When Se [P3121] is calculated with DFT-LDA, the unit cell volume (3 atoms) is 69.04 Å³ and the volume per atom is 23.01 Å³.

When the titanium gallium germanide Ti12Ga3Ge [Pmmm] is calculated with r2SCAN meta-GGA, the unit cell volume is 259.5 Å³, the number of atoms in the cell is 16 and the volume per atom is 16.22 Å³.

We ran r2SCAN+rVV10 on Sn2PbS2Se [Cmcm] and found that its unit cell volume is 617.5 Å³ and its number of formula units Z is 4.

When KH2N [P21/m] is calculated with AM05, the unit cell volume is 108.9 Å³ and the number of formula units Z is 2.

When CaScO2 [R-3m] is calculated with r2SCAN meta-GGA, the unit cell volume (hexagonal axes, 12 atoms) is 145.6 Å³.

When BaSr5ZrO8 [Immm] is calculated with SevenNet-l3i5 (machine-learned potential), the unit cell volume is 554.5 Å³, the number of formula units Z is 2 and the volume per atom is 18.48 Å³.

When intermetallic NiCu3 [Pmmm] is calculated with PET-MAD-S 1.6 (machine-learned potential), the unit cell volume (Z = 1) is 44.56 Å³.

We ran PET-OMat-S (machine-learned potential) on the yttrium cobalt carbide YCoC2 [Amm2] and found that its unit cell volume is 96.27 Å³, its number of atoms in the cell is 8 and its volume per atom is 12.03 Å³.